Simulation summary

r²SCAN+rVV10 shifted to the HSE06 gap predicts that C15H11Br2CuN2O (P-1) has a computed absorption threshold measured from the band-gap energy of 0.08 eV, an absorption threshold for vertical transitions at α = 10 μm⁻¹ of 2.06 eV and an ideal solar cell efficiency for a 0.5 μm thick absorber with direct absorption only of 19.9 %.